Calculated properties

r2SCAN run on Co2(CN2)3 (space group R-3c) finished: net moment per formula unit = 0.00 μB
PBEsol run on OsTlCl6 (space group R-3m) finished: net moment per formula unit = 0.00 μB
r2SCAN run on magnesium vanadium selenide (MgV2Se4) (space group I4_1/amd) finished: net moment per formula unit = 4.00 μB
r2SCAN run on Fe3Rh4Sn (space group P4/mmm) finished: net moment per formula unit = 3.91 μB
PBE run on Pd2Si (space group P-62m) finished: net moment per formula unit = 0.00 μB
r2SCAN+rVV10 run on Br2 Pd1 Rh1 Te2 (space group C2/m) finished: net moment per formula unit = 0.00 μB
r2SCAN+U run on alpha-quartz GeO2 (space group P3121) finished: net moment per formula unit = 0.00 μB
WC run on CoCuAl2 (space group P4/mmm) finished: net moment per formula unit = 0.43 μB